crystal; space group; system; functional; remark; result
Sr2PtNiO6; R-3, #148; under biaxial strain of -0.5% in the (11-20) plane; r²SCAN; -; "energy relative to the unstrained cell 0.485 meV/atom; mean in-plane stress, positive in tension -1.171 GPa"
Ta2PtPd; Cmmm; +1% biaxial strain in the (001) plane; LAK; doubtful; energy relative to the unstrained cell 4.608 meV/atom
bcc niobium; -; uniaxial ε_[001] = -3%, ε_⊥ = 0; SevenNet-l3i5 (machine-learned potential); -; "energy relative to the unstrained cell 12.40 meV/atom; uniaxial stress, positive in tension -7.404 GPa"
Sr3Ca3GeO8; C2/m, #12; under biaxial strain of +1.5% in the (001) plane; r²SCAN; -; "energy relative to the unstrained cell 4.823 meV/atom; mean in-plane stress, positive in tension 3.230 GPa"
MgLuAlO4; Imma, #74; uniaxial strain ε = -1% along [010]; PET-MAD-S 1.6 (machine-learned potential); -; "energy relative to the unstrained cell 0.741 meV/atom; uniaxial stress, positive in tension -2.057 GPa"
SrO3; Aea2, #41; +4.5% shear deformation between [100] and [010]; MACE-MPA-0 (machine-learned potential); doubtful: it relaxed to a cell whose proportions differ from the given one's by over 8%; "energy relative to the unstrained cell 2.646 meV/atom; shear stress 1.268 GPa"
BaYb2NiO5; Immm; -0.75% uniaxial strain along [001]; GGA-PBEsol; doubtful; "energy relative to the unstrained cell 0.486 meV/atom; uniaxial stress, positive in tension -1.563 GPa"
K2BeGeTe4; I-4, #82; under biaxial strain of +3% in the (001) plane; PET-OMat-S (machine-learned potential); -; "energy relative to the unstrained cell 7.125 meV/atom; mean in-plane stress, positive in tension 1.040 GPa"